First-principles data

Crystal & Symmetry & Method & Result \\
\hline
KAs & P212121, No. 19 & r2SCAN, harmonic & lowest zone-center optical phonon frequency from r2SCAN (imaginary modes shown as negative) 28 cm-1; highest q = 0 phonon frequency from the analytic part of the r2SCAN dynamical matrix 212 cm-1; lowest cell-doubling phonon frequency (r2SCAN, negative if imaginary) 19 cm-1; highest lattice vibrational frequency from the r2SCAN meta-GGA 216 cm-1; mean phonon wavenumber at the r²SCAN level 118 cm-1; upper-to-lower edge frequency ratio of the lowest phonon band gap (r2SCAN, 1 if no gap) 1.13 \\
Ba7Ca8SnO16 & Pmn21, No. 31 & r2SCAN, harmonic & lowest zone-center optical phonon frequency from r2SCAN (imaginary modes shown as negative) 31 cm-1; highest q = 0 phonon frequency from the analytic part of the r2SCAN dynamical matrix 557 cm-1; lowest cell-doubling phonon frequency (r2SCAN, negative if imaginary) 15 cm-1; most negative vibrational frequency with the r2SCAN meta-GGA (0 if all frequencies are real) 0 cm-1; highest lattice vibrational frequency from the r2SCAN meta-GGA 562 cm-1; mean phonon wavenumber at the r²SCAN level 240 cm-1 \\